{"compound": "Pb2ZrRuO6", "space_group": "I4/m", "method": "optB88-vdW", "remark": "another spin order may be lower", "net magnetic moment [μB/formula unit]": 2.0}
{"compound": "Bi2O3", "space_group": "P63mc", "method": "r²SCAN+rVV10", "magnetic moment [μB/formula unit]": 0.00}
{"compound": "NiCoAl2", "space_group": "P4/mmm", "method": "DFT (PBEsol)", "total spin moment [μB/formula unit]": 0.39}
{"compound": "YMgSi", "space_group": "Pnma", "method": "DFT (r2SCAN)", "total magnetic moment per formula unit [μB]": 0.5}
{"compound": "Li3CuO2(O2)2", "space_group": "C2/m", "method": "DFT (PBE)", "net moment [μB/formula unit]": 0.00}
{"compound": "MnRuCl6", "space_group": "R-3", "method": "r²SCAN+U", "total spin moment per formula unit [μB]": 0.00}
{"compound": "K2Cu3Se3", "space_group": "P4/nmm", "method": "r²SCAN+rVV10", "total magnetic moment [μB per formula unit]": 0.00}
{"compound": "Na5Ir2HF12", "space_group": "P1", "method": "DFT (r2SCAN)", "net magnetic moment [μB per formula unit]": 0.00}